Al1 S6 Sc1 Y2 in R3 / r2SCAN / distance to the next valence band 0.08 eV